Computed values

Q: What does r²SCAN give for B5C6N5 (space group Cc, monoclinic)?
A: The density is 2.18 g/cc, the energy relative to competing phases is 36 meV per atom and the cohesive energy is 7.10 eV atom⁻¹.

Task: estimate the r²SCAN result for La3Pd4Ga4 (space group Immm).
Answer: spectral width of the hyperbolic regime 0.00 eV and average interband ε₂ between 800 and 2500 nm 41

Q: What does r²SCAN give for a Co atom occupying a Fe lattice site (site 4 of 5) in Fe7Pt3Ni2 (space group P2/m, monoclinic) (1 in 14) (remark: doubtful: it includes the strain energy of another functional's geometry)?
A: The substitution energy is 0.0 eV.

Task: estimate the r²SCAN result for Ni2PdSi (space group Cmcm).
Answer: magnitude of CQ(Pd) 40.2 MHz, highest NQR transition frequency for Pd 12.0 MHz, EFG Vzz (Si) 1.20 ×10²¹ V/m² and η of the EFG at Si 0.07

Q: What does r²SCAN give for Th2AlH4 (space group I4/mcm, tetragonal)?
A: The imaginary dielectric function ε2 (interband only) at 0.5 eV is 30, the imaginary dielectric function ε2 (interband only) at 0.75 eV is 26, the imaginary dielectric function ε2 (interband only) at 1 eV is 27, the imaginary dielectric function ε2 (interband only) at 1.25 eV is 27, the imaginary dielectric function ε2 (interband only) at 1.5 eV is 30 and the imaginary dielectric function ε2 (interband only) at 2 eV is 22.

Task: estimate the PBEsol result for TaMoIr2 (space group Cmmm, orthorhombic).
Answer: lowest Γ-point phonon frequency excluding acoustic modes (imaginary reported as negative) 85.18 cm-1, dimensionless electron–phonon coupling λel-ph 0.549 and mean free path of electrons at 300 K 7.028 nm

Task: estimate the r2SCAN+rVV10 result for Sr2PbCl6 (space group P42/mnm).
Answer: electron occupation of the 6s subshell per lead atom 2.0, centroid of the occupied Pb 6s PDOS (E_VBM = 0) -5.53 eV, electron occupation of the 6p subshell per lead atom 1.2, electron occupation of the 3p subshell per chlorine atom 5.7 and centroid of the occupied Cl 3p PDOS (E_VBM = 0) -1.49 eV

Q: What does r²SCAN give for Sr2Ru2Si2C (space group C2/m, monoclinic) (remark: metallic, and in good metals electrons carry most of the heat)?
A: The bulk modulus divided by modulus of rigidity is 1.54, the longitudinal sound velocity vL is 4.99 km/s, the transverse elastic wave velocity vt is 2.94 km/s, the average elastic wave velocity vm is 3.26 km/s, the Debye temperature is 358 K and the minimum lattice thermal conductivity κ_min is 0.82 W/(m K).